Computed values

crystal; space group; method; result
Sn₂Ge₇Si₃; P3m1; LDA; cell volume (Z = 1) 279.4 Å³
Zn₇MgBa₃; Cmcm; r2SCAN; "volume of the unit cell 1206 Å³; number of formula units Z 4"